Calculated properties

According to derived from AMSET without the carriers' screening of phonons (r²SCAN's bands fitted to HSE06's, with spin-orbit coupling), and from the phonons' Boltzmann equation (r²SCAN), monoclinic ordered ZnTe₀.₅S₀.₅ [No. 8] has a maximum p-type thermoelectric figure of merit at 600 K (κL scaled from 300 K) of 0.126.
According to derived from AMSET without the carriers' screening of phonons (r²SCAN's bands fitted to HSE06's, with spin-orbit coupling), and from the phonons' Boltzmann equation (r²SCAN), ZrSnTe3 [Fddd] (temperature: 600, bands: hse06, carriers: holes, doping: 19) has a maximum p-type thermoelectric figure of merit at 600 K (κL scaled from 300 K) of 1.06.